Task: estimate the r²SCAN result for Y2Fe17C2 in C2/m.
Answer: nearest-neighbour Fe–C distance 1.88 Å, Fe–Fe nearest-neighbor distance 2.40 Å and nearest-neighbour Y–C distance 2.51 Å

Q: What does BLYP give for BaPtGa in P-6m2?
A: The calculated bandgap is 0.00 eV.